Formula, Symmetry, Method, Result
IrPtF₈, "P2, no. 3", r2SCAN meta-GGA, volume of the conventional unit cell (10 atoms) 129.6 Å³; volume per atom 12.96 Å³
La₂C₃N₆, "C2/m, no. 12", r2SCAN meta-GGA, volume of the conventional unit cell (22 atoms) 329.8 Å³
TiWCB, R3m, r2SCAN meta-GGA, "volume of the conventional unit cell (hexagonal axes, Z = 3) 127.6 Å³"
ZrTe2Br2, C2/m, r2SCAN+rVV10, volume of the conventional unit cell 616.6 Å³; number of atoms in the cell 20